compound	space group	system	theory	remark	r2SCAN activation energy for NH3 dissociation from the gas phase [eV]
hafnium titanium phosphide HfTi2P	No. 86	(110) slab	r2SCAN meta-GGA	on (110), with the saddle 0.61 eV below the gas	0.00